Simulation summary

r²SCAN gives EuGdLuO₄ [Pmc2₁] a cell volume V (14 atoms) of 202.6 Å³.
GGA-PBEsol predicts that SrCaIr₄In₄ [Cmmm] has a cell volume V (20 atoms) of 432.2 Å³.
PET-OMat-S (machine-learned potential) gives Zr₂CoAs₄ [P4̄m2] a cell volume V of 126.8 Å³, a number of formula units Z of 1 and a volume per atom of 18.12 Å³.
r²SCAN predicts that Li₃AgSn₂O₆ [P2₁] has a cell volume V of 324.4 Å³ and a number of atoms in the cell of 24.
RPBE predicts that NbZrTiN₃ [Fmm2] has a cell volume V of 267.0 Å³, a number of atoms in the cell of 24 and a volume per atom of 11.12 Å³.
PET-OMat-S (machine-learned potential) predicts that Sc₄InN₅ [I4/mmm] has a cell volume V of 237.0 Å³ and a number of formula units Z of 2.
r²SCAN predicts that o-zirconium(IV) nitride has a cell volume V of 343.0 Å³ and a number of atoms in the cell of 28.
r²SCAN predicts that MgHf₂Pt₂ [P4/mbm] has a cell volume V (Z = 2) of 190.6 Å³.
MACE-MPA-0 (machine-learned potential) gives Ir₄Sn₃Pb [Imm2] a cell volume V of 326.0 Å³ and a number of atoms in the cell of 16.
r2SCAN+rVV10 predicts that RbNaCu₂O₄ [Cmmm] has a cell volume V of 253.3 Å³ and a number of formula units Z of 2.
SevenNet-0 (machine-learned potential) gives TiCu₂F₈ [P3̄m1] a cell volume V of 135.4 Å³ and a number of formula units Z of 1.
PET-MAD-S 1.6+D3(BJ) (machine-learned potential) predicts that HBr3 [P21/m] has a cell volume V of 227.1 Å³ and a number of atoms in the cell of 8.
r2SCAN+D4 predicts that Al₄PAs₃ [Amm2] has a cell volume V (16 atoms) of 352.5 Å³.
GFN1-xTB (tight binding) gives SiSn [Pnnm] a cell volume V of 217.2 Å³ and a number of formula units Z of 4.
r²SCAN predicts that elemental silver [Fm3̄m] has a cell volume V (4 atoms) of 69.47 Å³.
N12 gives FePTe [P2₁/c] a cell volume V (12 atoms) of 186.7 Å³.